Q: What does r2SCAN+rVV10 give for Cl5 Cu1 Rb2 (I4mm)?
A: The convex hull distance ΔE_hull is 33 meV per atom, the crystal binding energy relative to isolated atoms is 3.03 eV atom⁻¹ and the ρ_calc is 3.05 g/cc.

Q: What does r²SCAN give for a (113)-oriented surface of Be3 Ga7 Ir10 (P4mm)?
A: The E_surf is 2.04 J/m².